orthorhombic CaNaSb [Pnma, no. 62] by the RPA on a second structure type (on r²SCAN's orbitals) => RPA relative energy of the half-Heusler phase 5 meV atom⁻¹, abs(E_RPA − E_RPA(half-Heusler)) 5 meV atom⁻¹